crystal	space group	theory	result
AlTi4Sb	C2/m	r²SCAN	energy above the ground-state hull 95 meV atom⁻¹; cohesive energy per atom 4.53 eV per atom; DOS(EF) 0.68 per eV per atom; bare Sommerfeld coefficient 9.66 mJ/(mol K²); density ρ 5.43 g/cc; spin-orbit-corrected formation energy per atom -0.381 eV per atom
PdHfAs	P-62m	r²SCAN	energy above the ground-state hull 111 meV atom⁻¹; cohesive energy per atom 5.27 eV per atom; DOS(EF) 0.55 per eV per atom; bare Sommerfeld coefficient 3.87 mJ/(mol K²); density ρ 11.73 g/cc; spin-orbit-corrected formation energy per atom -0.825 eV per atom
CoNi9Pt2	P4/mmm	r²SCAN	energy above the ground-state hull 9 meV atom⁻¹; cohesive energy per atom 4.89 eV per atom; DOS(EF) 1.18 per eV per atom; bare Sommerfeld coefficient 33.4 mJ/(mol K²); density ρ 11.79 g/cc; spin-orbit-corrected formation energy per atom -0.053 eV per atom
CrPt2Cu	Pmmm	r²SCAN	energy above the ground-state hull 2 meV atom⁻¹; cohesive energy per atom 5.02 eV per atom; DOS(EF) 0.57 per eV per atom; bare Sommerfeld coefficient 5.36 mJ/(mol K²); density ρ 15.12 g/cc; spin-orbit-corrected formation energy per atom -0.322 eV per atom
NiIr2Si	I4/mcm	r²SCAN	energy above the ground-state hull 2 meV atom⁻¹; cohesive energy per atom 6.33 eV per atom; DOS(EF) 0.43 per eV per atom; bare Sommerfeld coefficient 4.04 mJ/(mol K²); density ρ 15.12 g/cc; spin-orbit-corrected formation energy per atom -0.419 eV per atom
NiFeY2Si4	Amm2	r²SCAN	energy above the ground-state hull 51 meV atom⁻¹; cohesive energy per atom 5.23 eV per atom; DOS(EF) 0.42 per eV per atom; bare Sommerfeld coefficient 7.84 mJ/(mol K²); density ρ 5.12 g/cc
Mn5Al2SiB2	P4/mbm	r²SCAN	energy above the ground-state hull 130 meV atom⁻¹; cohesive energy per atom 4.30 eV per atom; DOS(EF) 0.42 per eV per atom; bare Sommerfeld coefficient 9.9 mJ/(mol K²); density ρ 5.88 g/cc
CuTl2S6	C2/c	r2SCAN+rVV10	energy above the ground-state hull 109 meV atom⁻¹; cohesive energy per atom 3.15 eV per atom; DOS(EF) 0.32 per eV per atom; bare Sommerfeld coefficient 6.66 mJ/(mol K²); density ρ 4.16 g/cc; spin-orbit-corrected formation energy per atom -0.082 eV per atom
Pd5Ge	C2/m	r²SCAN	energy above the ground-state hull 0.0 meV atom⁻¹; cohesive energy per atom 4.37 eV per atom; DOS(EF) 0.48 per eV per atom; bare Sommerfeld coefficient 6.84 mJ/(mol K²); density ρ 11.2 g/cc
NiCeSiH2	P63/mmc	r²SCAN	energy above the ground-state hull 7 meV atom⁻¹; cohesive energy per atom 4.27 eV per atom; DOS(EF) 0.44 per eV per atom; bare Sommerfeld coefficient 5.20 mJ/(mol K²); density ρ 6.54 g/cc
InAu2Pd2	C2/m	r²SCAN	energy above the ground-state hull 60 meV atom⁻¹; cohesive energy per atom 3.81 eV per atom; DOS(EF) 0.36 per eV per atom; bare Sommerfeld coefficient 4.20 mJ/(mol K²); density ρ 14.21 g/cc; spin-orbit-corrected formation energy per atom -0.325 eV per atom
V4P3	C2/m	r²SCAN	energy above the ground-state hull 12 meV atom⁻¹; cohesive energy per atom 5.04 eV per atom; DOS(EF) 0.53 per eV per atom; bare Sommerfeld coefficient 8.68 mJ/(mol K²); density ρ 5.25 g/cc
ZrCo4Ge6	I-42m	r²SCAN	energy above the ground-state hull 66 meV atom⁻¹; cohesive energy per atom 4.54 eV per atom; DOS(EF) 0.44 per eV per atom; bare Sommerfeld coefficient 11.4 mJ/(mol K²); density ρ 7.85 g/cc
Co4FeV3	Amm2	r²SCAN	energy above the ground-state hull 153 meV atom⁻¹; cohesive energy per atom 4.72 eV per atom; DOS(EF) 0.58 per eV per atom; bare Sommerfeld coefficient 11.04 mJ/(mol K²); density ρ 7.92 g/cc
ZnAcI	P-3m1	r2SCAN+rVV10	energy above the ground-state hull 2 meV atom⁻¹; cohesive energy per atom 3.34 eV per atom; DOS(EF) 0.12 per eV per atom; bare Sommerfeld coefficient 0.81 mJ/(mol K²); density ρ 6.63 g/cc; spin-orbit-corrected formation energy per atom -1.011 eV per atom
AgNi2Se3	P-3m1	r²SCAN	energy above the ground-state hull 27 meV atom⁻¹; cohesive energy per atom 3.57 eV per atom; DOS(EF) 0.09 per eV per atom; bare Sommerfeld coefficient 1.32 mJ/(mol K²); density ρ 6.96 g/cc
ScEuGe	I4/mmm	r²SCAN	energy above the ground-state hull 16 meV atom⁻¹; cohesive energy per atom 4.11 eV per atom; DOS(EF) 0.34 per eV per atom; bare Sommerfeld coefficient 2.40 mJ/(mol K²); density ρ 5.82 g/cc
Zn7Au4Sr3	C2/m	r²SCAN	energy above the ground-state hull 31 meV atom⁻¹; cohesive energy per atom 2.57 eV per atom; DOS(EF) 0.38 per eV per atom; bare Sommerfeld coefficient 12.7 mJ/(mol K²); density ρ 8.63 g/cc; spin-orbit-corrected formation energy per atom -0.481 eV per atom
GaPdZr	P-6m2	r²SCAN	energy above the ground-state hull 60 meV atom⁻¹; cohesive energy per atom 4.96 eV per atom; DOS(EF) 0.63 per eV per atom; bare Sommerfeld coefficient 4.44 mJ/(mol K²); density ρ 8.52 g/cc
Al5Ba5Ge	P-6m2	r²SCAN	energy above the ground-state hull 7 meV atom⁻¹; cohesive energy per atom 3.30 eV per atom; DOS(EF) 0.31 per eV per atom; bare Sommerfeld coefficient 8.0 mJ/(mol K²); density ρ 4.29 g/cc
WNiRh2	Pmmn	r²SCAN	energy above the ground-state hull 0.0 meV atom⁻¹; cohesive energy per atom 6.10 eV per atom; DOS(EF) 0.68 per eV per atom; bare Sommerfeld coefficient 6.40 mJ/(mol K²); density ρ 13.96 g/cc; spin-orbit-corrected formation energy per atom -0.221 eV per atom
Ba5P9	Fdd2	r2SCAN+rVV10	energy above the ground-state hull 0.0 meV atom⁻¹; cohesive energy per atom 4.13 eV per atom; DOS(EF) 0.20 per eV per atom; bare Sommerfeld coefficient 6.6 mJ/(mol K²); density ρ 4.20 g/cc
BiGaZr6	Pm-3	r²SCAN	energy above the ground-state hull 114 meV atom⁻¹; cohesive energy per atom 5.19 eV per atom; DOS(EF) 0.88 per eV per atom; bare Sommerfeld coefficient 16.64 mJ/(mol K²); density ρ 7.80 g/cc; spin-orbit-corrected formation energy per atom -0.269 eV per atom
RhNi8Sc3	R3m	r²SCAN	energy above the ground-state hull 34 meV atom⁻¹; cohesive energy per atom 4.98 eV per atom; DOS(EF) 0.82 per eV per atom; bare Sommerfeld coefficient 23.3 mJ/(mol K²); density ρ 7.55 g/cc